InB4NP4 [#160] | GGA-PBEsol | formation energy -0.15 eV atom⁻¹
Ba5Nb4O15(0001) [P-3m1] on MoS2(0001) [R3m] | r²SCAN+rVV10 with HSE06 band edges | valence band offset of the film with respect to the substrate 0.110 eV | conduction band offset of the film with respect to the substrate 2.80 eV
TlCrIO6 [#5], parallel spin alignment | HSE | highest spin magnetic moment among all atomic sites 2.020 μB
Rb2UO2I4 [C2/m] | r²SCAN with spin–orbit coupling | spin-orbit-induced spin splitting in the valence band 0.00 meV | linear-in-k valence-band spin-splitting parameter 0.00 eV Å | conduction band spin-splitting energy 0.00 meV | conduction-band spin-splitting coefficient α 0.00 eV Å
dolomite-type MgSn(BO3)2, Sb replacing Sn (SbSn), at the chemical potential limit most favorable to the defect | r²SCAN with HSE06 band edges | defect formation energy at the valence band maximum (q = +1) -3.07 eV | defect formation energy at the valence band maximum (q = -1) 5.03 eV
CsPd4TeSe [#38] | r²SCAN | formation energy -0.50 eV atom⁻¹
neptunium trihydride [#36] | r²SCAN | saturation magnetisation μ_0M_s 0.38 T
Ca2CoZnO2S2 [P3m1] | r²SCAN | atomic volume 17.0 Å³/atom
Mg3RhSn2 [Immm] | r²SCAN | average Bader charge of Mg 1.54 e | average Bader charge of Rh -1.73 e | average Bader charge of Sn -1.45 e
Mg4IrPtGe2 [P-6m2] | r²SCAN | average Bader volume per Mg atom 6.3 Å^3 | average Bader volume per Ir atom 36.9 Å^3 | average Bader volume per Pt atom 34.7 Å^3 | average Bader volume per Ge atom 21.3 Å^3
PbZrO3(100) [Pbam]/BeS(110) [F-43m] interface | r²SCAN+rVV10 | work of interfacial separation 0.681 J/m2 | shortest interfacial contact distance 1.52 Å | interface dipole potential step ΔV -1.19 eV
amorphous Si2N2O, C interstitial (C_i), ⟨…⟩ over sites | r²SCAN (remark: the same calculation in HSE06 failed its lab check in oxides; a learned potential made the glass) | double donor level (2+/1+) above Ev 0.73 eV | donor level (1+/0) above Ev 0.38 eV | acceptor level (0/1−) above Ev 2.16 eV | double acceptor level (1−/2−) above Ev 2.58 eV | transition level (2+/0) above Ev 0.55 eV | transition level (0/2−) above Ev 2.37 eV